{"compound": "Co2SnGe", "space_group": "No. 14", "method": "r2SCAN", "electronic density of states at the Fermi level N(E_F) [per eV per atom]": 0.63}
{"compound": "Li6V5O12", "space_group": "No. 1", "method": "r2SCAN+U", "computed band gap [eV]": 0.26}